First-principles data

monoclinic Cu-Sn compound Cu<sub>3</sub>Sn<sub>4</sub> [C2/m] ([100], [010] shear strain component = +2.25%) was studied in PET-OMat-S (machine-learned potential), where its wavenumber of the lowest-lying optical phonon at the Brillouin zone centre (negative if imaginary) equals 48.74 1/cm.

TiPt5 [Cmmm] was studied in r²SCAN, where its wavenumber of the lowest-lying optical phonon at the Brillouin zone centre (negative if imaginary) equals 91.79 1/cm.

tetragonal Cl<sub>4</sub>Cs<sub>2</sub>I<sub>2</sub>Te [I4/mmm] was studied in r²SCAN, where its wavenumber of the lowest-lying optical phonon at the Brillouin zone centre (negative if imaginary) equals 13.80 1/cm, its ⟨ε<sub>∞</sub>⟩ equals 3.789, its polarization-averaged long-wavelength refractive index equals 1.947 and its optical anisotropy Δn (n<sub>e</sub> − n<sub>o</sub>) equals 0.295.

Within GGA-PBEsol, cubic Ca<sub>6</sub>FNPbSn [F-43m] is found to have a wavenumber of the lowest-lying optical phonon at the Brillouin zone centre (negative if imaginary) of 54.25 1/cm.

trigonal LuSc<sub>5</sub>N<sub>6</sub> (lutetium scandium nitride) [P-3m1] was studied in GGA-PBEsol, where its wavenumber of the lowest-lying optical phonon at the Brillouin zone centre (negative if imaginary) equals 88.61 1/cm.

Within GGA-PBEsol, rhombohedral Ti<sub>3</sub>C (titanium carbide) [R-3c] is found to have a wavenumber of the lowest-lying optical phonon at the Brillouin zone centre (negative if imaginary) of 66.81 1/cm.

Within HSE, chalcopyrite copper aluminum ditelluride is found to have a wavenumber of the lowest-lying optical phonon at the Brillouin zone centre (negative if imaginary) of 58.55 1/cm.

Within r²SCAN, InGaB2As4 [Amm2] is found to have a wavenumber of the lowest-lying optical phonon at the Brillouin zone centre (negative if imaginary) of 53.04 1/cm.